Computed values

crystal	symmetry	theory	resistivity times mean free path along worst axis [×10⁻¹⁶ Ω m²]
Sr2IrPtIn4	Amm2	r2SCAN meta-GGA	30.9
Hf3Pd2Cu	P4/mmm	r2SCAN meta-GGA	14.2
HfSc3	Pmm2, no. 25	r2SCAN meta-GGA	39.7
Pt10YCa	Pmmm, no. 47	r2SCAN meta-GGA	13.5